With r2SCAN meta-GGA, we obtain for L10 PdAg a unit-cell volume of 31.98 Å³ and a number of formula units Z of 1.

With r2SCAN meta-GGA, we obtain for ordered Mg₀.₆Zn₀.₁Cd₀.₃ (space group Cm) a unit-cell volume (20 atoms) of 432.8 Å³.

With PET-OMat-S (machine-learned potential), we obtain for Ti2GaP (space group Cmcm) a unit-cell volume (Z = 4) of 257.7 Å³.

With SevenNet-l3i5 (machine-learned potential), we obtain for YbTiWO₆ (space group P4mm) a unit-cell volume (Z = 1) of 117.6 Å³.

Calculations on NaBiTi2O6 (space group C2/m) with r2SCAN meta-GGA yield a unit-cell volume (Z = 2) of 305.7 Å³.

With GGA-PBEsol, we obtain for In2Ga2N3Sb (space group Pm) a unit-cell volume (8 atoms) of 135.2 Å³.

Calculations on AgTe₄ (space group R-3m) with rev-vdW-DF2 yield a unit-cell volume (hexagonal axes, Z = 3) of 432.3 Å³.

Calculations on Fe₂HfN₃ (space group R3m) with r2SCAN meta-GGA yield a unit-cell volume (hexagonal axes) of 408.6 Å³ and a number of formula units Z of 6.

Calculations on PtPd₅Cu₆ (space group Cmmm) with GGA-PBEsol yield a unit-cell volume (Z = 2) of 312.5 Å³.

With r2SCAN meta-GGA, we obtain for alpha-LiAlH4 (space group P21/c) a unit-cell volume (24 atoms) of 269.5 Å³.

With GGA-PBEsol, we obtain for CaGeS₂O₈ (space group R-3m) a unit-cell volume (hexagonal axes) of 436.4 Å³ and a number of atoms in the cell of 36.

With GFN1-xTB (tight binding), we obtain for Ge9Sn5 (space group R3m) a unit-cell volume (hexagonal axes, Z = 3) of 1141 Å³.